Calculated properties

At the MACE-MPA-0 (machine-learned potential) level, TiRu2VN4 (space group P3m1, #156) shows a unit-cell volume (8 atoms) of 75.15 Å³ and a volume per atom of 9.393 Å³.
At the DFT (r2SCAN) level, CuTiSr (space group I4/mmm, #139) shows a cell volume V of 1318 Å³ and a number of formula units Z of 16.